Computed values

compound  symmetry  theory  result
K3B6O10Br  R3m  BEEF-vdW  unit cell volume (hexagonal axes) 822.0 Å³; number of atoms in the cell 60
KScGeO4  Pnma  r2SCAN+rVV10  unit cell volume 432.0 Å³; number of atoms in the cell 28